Task: estimate the r2SCAN+U result for Mg3Cr3O8 [R-3m].
Answer: solar absorptance α_s (opaque) 87 %, visible transmittance T_vis at a film thickness of 10 nm 94 %, energy width ΔE of the hyperbolic window 0.00 eV and mean interband ε″ (800–2500 nm) 1.8

Q: What does r2SCAN give for Na2Li5Sn4 [R-3m]?
A: The smallest lithium–lithium separation d_min is 2.71 angstrom, the smallest tin–tin separation d_min is 2.78 angstrom, the distance between the nearest lithium and tin atoms is 2.82 angstrom and the distance between the nearest sodium and lithium atoms is 2.85 angstrom.